First-principles data

Pt3CuBe4 (Im-3m), (110) surface by r2SCAN meta-GGA -> surface energy 1.65 J/m2
FeVO4 (Imma, no. 74) by r2SCAN+U -> formation energy per atom -2.03 eV atom⁻¹; vs measured: FeVO4 (P-1): formation enthalpy -277.72 kcal/mol (298 K)
La15Pt44B16 (I4mm) by r2SCAN meta-GGA -> calculated density 14.33 g/cc, formation energy with respect to competing phases 26 meV per atom, cohesive energy (E_coh) 6.39 eV atom⁻¹, density of states at the Fermi level 0.17 per eV per atom
Ca3Zn2Al9 (Immm) by r2SCAN meta-GGA -> Im ε_inter at ħω = 0.5 eV 92, Im ε_inter at ħω = 0.75 eV 64, Im ε_inter at ħω = 1 eV 39, Im ε_inter at ħω = 1.25 eV 31, Im ε_inter at ħω = 1.5 eV 30, Im ε_inter at ħω = 2 eV 31
RhPt2Au (R-3m, no. 166) by r2SCAN meta-GGA -> per-atom electron population of the occupied Rh(4d) states 8.1, E_F-referenced center of mass of the occupied Rh 4d partial DOS -2.71 eV, per-atom electron population of the occupied Pt(5d) states 9.0, E_F-referenced center of mass of the occupied Pt 5d partial DOS -3.28 eV, per-atom electron population of the occupied Au(5d) states 9.7, E_F-referenced center of mass of the occupied Au 5d partial DOS -4.34 eV
Ca2MgNiGa6 (P-3m1, no. 164) by r2SCAN meta-GGA -> incompressibility 63 GPa
RuIrGa2 (P4/mmm, no. 123) by r2SCAN meta-GGA -> mean net atomic charge of Ru from Bader analysis -0.58 e, mean net atomic charge of Ir from Bader analysis -0.91 e, mean net atomic charge of Ga from Bader analysis 0.75 e
Rb2PdI2Br4 (I4/mmm, no. 139), electrons in the conduction band by r2SCAN with spin–orbit coupling (remark: The undoped crystal's own electrons and holes change the coefficient by 10 μV/K or more up to 10¹⁹ per cm³ at 600 K and up to 10¹⁹ at 900 K, and the second set's often at heavier doping and lower temperature too. Those values hang on the gap, and on giving electrons and holes the same relaxation time. r2SCAN usually makes a gap too narrow. HSE06 gives these bands a gap of 0.85 eV) -> Seebeck coefficient (1e+18 cm⁻³ doping, 600 K) -314 uV/K, Seebeck coefficient (1e+19 cm⁻³ doping, 600 K) -300 uV/K, Seebeck coefficient (1e+20 cm⁻³ doping, 600 K) -155 uV/K, Seebeck coefficient (1e+21 cm⁻³ doping, 600 K) -40 uV/K